With r2SCAN+U, we obtain for BaLa3Mn4O12 (Pmm2) a formation energy of -2.90 eV/atom. Calculations on CsRbGeBr2Cl2 (I4mm) with r²SCAN yield a formation energy of -1.60 eV/atom. Calculations on Pd3MgCu2 (P-3m1) with HSE yield a formation energy of -0.30 eV/atom. Calculations on Zr3Ti2Si3 (P63/mcm) with r²SCAN yield a formation energy of -0.89 eV/atom. Calculations on SrCeInBr6 (P-31c) with r2SCAN+U yield a formation energy of -1.94 eV/atom. With r²SCAN, we obtain for Y8CoZn2 (C2/m) a formation energy of -0.13 eV/atom. With r2SCAN+rVV10, we obtain for Eu2OI2 (Ibam) a formation energy of -2.38 eV/atom. With PET-OMAD-S (machine-learned potential), we obtain for Ru7Pb3 (C2/m) a formation energy of 0.61 eV/atom. Calculations on ZnTaVO6 (P1) with HSE yield a formation energy of -2.37 eV/atom. Calculations on SmBiW2O9 (Pnma) with revPBE yield a formation energy of -2.18 eV/atom. With HSE, we obtain for ZrAuGa (Pnma) (remark: doubtful: it includes the strain energy of another functional's geometry) a formation energy of -0.68 eV/atom. As measured, LaNi5 (P6/mmm) has a formation enthalpy of -158.9 kJ/mol (298 K). Calculations on CaCu5-type LaNi5 with r²SCAN yield a formation energy of -0.23 eV/atom. With GGA-PBE, we obtain for ErPdSb (F-43m) a formation energy of -1.11 eV/atom. With MS-PBEl, we obtain for cubic Ti2C (remark: doubtful: it includes the strain energy of another functional's geometry) a formation energy of -0.69 eV/atom. Calculations on Nb4PdPt5 (Cmmm) with GGA-PBEsol yield a formation energy of -0.57 eV/atom. With r2SCAN+rVV10, we obtain for PdNi4AlP (P4/mmm) a formation energy of -0.57 eV/atom.